First-principles data

At the DFT (r2SCAN) level, AuCu₂Pd [Pmmn] shows an ε_2^inter(0.5 eV) of 26, an ε_2^inter(0.75 eV) of 12, an ε_2^inter(1 eV) of 18, an ε_2^inter(1.25 eV) of 21, an ε_2^inter(1.5 eV) of 20 and an ε_2^inter(2 eV) of 14. According to DFT (r2SCAN), MnPt2Zn [I4/mmm] has an ε_2^inter(3 eV) of 18 and an ε_2^inter(5 eV) of 8.0.